First-principles data

vdW-DF-cx gives 1T-CNb₂S₂ in P-3m1, trigonal a density of 5.54 g/cm³, an energy above competing phases of 10 meV/atom and a states at Fermi level of 0.27 per eV per atom.